Computed values

[r2SCAN+rVV10] MgCaRaP2 (space group Cmc21, no. 36): electron density of states mass = 0.48 m_e, effective density of conduction states at 300 K = 8.2e+18 per cm³, distance to the next conduction band = 1.23 eV, hole mass = 0.58 m_e, hole density of states mass = 0.83 m_e, effective density of valence states at 300 K = 1.9e+19 per cm³
[r2SCAN+rVV10] Cs5PS4Cl2 (space group Amm2, no. 38): electron density of states mass = 1.5 m_e, effective density of conduction states at 300 K = 4.6e+19 per cm³, distance to the next conduction band = 0.86 eV, hole mass = 3.8 m_e, hole density of states mass = 11 m_e, effective density of valence states at 300 K = 8.6e+20 per cm³
[r2SCAN+rVV10] C10H6BrN3S (space group P-1): electron density of states mass = 5.9 m_e, effective density of conduction states at 300 K = 3.6e+20 per cm³, distance to the next conduction band = 0.06 eV, hole mass = 2.5 m_e, hole density of states mass = 5.6 m_e, effective density of valence states at 300 K = 3.3e+20 per cm³
[DFT-r2SCAN] Ga2SrSiO6 (space group C2/c, no. 15): electron density of states mass = 0.44 m_e, effective density of conduction states at 300 K = 7.2e+18 per cm³, distance to the next conduction band = 1.85 eV, hole mass = 2.7 m_e, hole density of states mass = 2.7 m_e, effective density of valence states at 300 K = 1.1e+20 per cm³